According to r2SCAN shifted to the HSE06 gap, LiTaS$_{3}$ (C2/m, monoclinic) has a refractive index at long wavelengths of 3.03, an electronic permittivity of 9.19, a refractive index at 589 nm of 3.96, a birefringence at long wavelengths of 0.458, a birefringence at 589 nm of 0.970 and an onset of direct absorption at 1 per μm of 1.88 eV. According to r2SCAN+rVV10 shifted to the HSE06 gap, AgCd$_{2}$AlSe$_{4}$ (I-42m, tetragonal) has a refractive index at long wavelengths of 2.45, an electronic permittivity of 6.02, a refractive index at 589 nm of 2.74, a birefringence at long wavelengths of 0.024, a birefringence at 589 nm of 0.070 and an onset of direct absorption at 1 per μm of 1.99 eV. At the r2SCAN shifted to the HSE06 gap level, K$_{2}$PmTbO$_{4}$ (P2/m, monoclinic) shows a refractive index at long wavelengths of 1.82, an electronic permittivity of 3.32, a refractive index at 589 nm of 1.85, a birefringence at long wavelengths of 0.084, a birefringence at 589 nm of 0.091 and a Abbe number of 39. At the r2SCAN shifted to the HSE06 gap level, Ba$_{2}$CeTa$_{2}$N$_{6}$ (I4/mmm, tetragonal) shows a refractive index at long wavelengths of 2.89, an electronic permittivity of 8.33, a refractive index at 589 nm of 3.58, a birefringence at long wavelengths of 0.132, a birefringence at 589 nm of 0.472 and an onset of direct absorption at 1 per μm of 1.92 eV. At the r2SCAN+U shifted to the HSE06 gap level, NdCoB$_{5}$O$_{10}$ (P2$_{1}$/c, monoclinic) shows a refractive index at long wavelengths of 1.76, an electronic permittivity of 3.09, a refractive index at 589 nm of 1.77, a birefringence at long wavelengths of 0.040, a birefringence at 589 nm of 0.042 and a Abbe number of 68. At the r2SCAN shifted to the HSE06 gap level, BaCaAs$_{2}$O$_{7}$ (P-1, triclinic) shows a refractive index at long wavelengths of 1.72, an electronic permittivity of 2.97, a refractive index at 589 nm of 1.74, a birefringence at long wavelengths of 0.015, a birefringence at 589 nm of 0.015 and a Abbe number of 54. At the r2SCAN+rVV10 shifted to the HSE06 gap level, C$_{48}$H$_{26}$S$_{2}$ (C2, monoclinic) shows a refractive index at long wavelengths of 2.06, an electronic permittivity of 4.26, a refractive index at 589 nm of 2.32, a birefringence at long wavelengths of 0.596, a birefringence at 589 nm of 0.963 and an onset of direct absorption at 1 per μm of 2.71 eV. At the r2SCAN+rVV10 shifted to the HSE06 gap level, C$_{11}$H$_{11}$BrS$_{3}$Si (P-1, triclinic) shows a refractive index at long wavelengths of 1.87, an electronic permittivity of 3.49, a refractive index at 589 nm of 1.92, a birefringence at long wavelengths of 0.408, a birefringence at 589 nm of 0.467 and a Abbe number of 21. At the r2SCAN shifted to the HSE06 gap + SOC level, Cs$_{2}$TlBi (P2$_{1}$/m, monoclinic) shows a refractive index at long wavelengths of 3.36, an electronic permittivity of 11.3, a refractive index at 589 nm of 2.49, a birefringence at long wavelengths of 1.738, a birefringence at 589 nm of 0.676 and an onset of direct absorption at 1 per μm of 0.56 eV. At the r2SCAN+U shifted to the HSE06 gap level, Rb$_{3}$NiO$_{3}$ (C2/m, monoclinic) shows a refractive index at long wavelengths of 1.81, an electronic permittivity of 3.28, a refractive index at 589 nm of 1.89, a birefringence at long wavelengths of 0.143, a birefringence at 589 nm of 0.193 and a Abbe number of 12. At the r2SCAN+rVV10 shifted to the HSE06 gap level, Li(H$_{2}$S)(SH) (C2/m, monoclinic) shows a refractive index at long wavelengths of 1.75, an electronic permittivity of 3.08, a refractive index at 589 nm of 1.80, a birefringence at long wavelengths of 0.156, a birefringence at 589 nm of 0.178 and a Abbe number of 27. At the r2SCAN+rVV10 shifted to the HSE06 gap level, CsYGeI$_{6}$ (P312, trigonal) shows a refractive index at long wavelengths of 2.06, an electronic permittivity of 4.24, a refractive index at 589 nm of 2.18, a birefringence at long wavelengths of 0.057, a birefringence at 589 nm of 0.088 and a Abbe number of 11. At the r2SCAN+rVV10 shifted to the HSE06 gap level, TlMoO$_{2}$F$_{3}$ (Imma, orthorhombic) shows a refractive index at long wavelengths of 1.91, an electronic permittivity of 3.65, a refractive index at 589 nm of 1.96, a birefringence at long wavelengths of 0.257, a birefringence at 589 nm of 0.286 and a Abbe number of 27. According to r2SCAN+U shifted to the HSE06 gap, Ba$_{2}$Ni$_{3}$O$_{8}$ (C2/m, monoclinic) has a refractive index at long wavelengths of 2.52, an electronic permittivity of 6.33, a refractive index at 589 nm of 2.81, a birefringence at long wavelengths of 0.223, a birefringence at 589 nm of 0.304 and an onset of direct absorption at 1 per μm of 2.50 eV. According to r2SCAN+rVV10 shifted to the HSE06 gap, RbTlS$_{2}$ (I4/mcm, tetragonal) has a refractive index at long wavelengths of 2.38, an electronic permittivity of 5.66, a refractive index at 589 nm of 2.61, a birefringence at long wavelengths of 0.268, a birefringence at 589 nm of 0.275 and an onset of direct absorption at 1 per μm of 2.41 eV. According to r2SCAN shifted to the HSE06 gap, Pb$_{3}$(IO$_{3}$)$_{2}$Cl$_{4}$ (C2/c, monoclinic) has a refractive index at long wavelengths of 2.12, an electronic permittivity of 4.50, a refractive index at 589 nm of 2.19, a birefringence at long wavelengths of 0.072, a birefringence at 589 nm of 0.078 and a Abbe number of 22.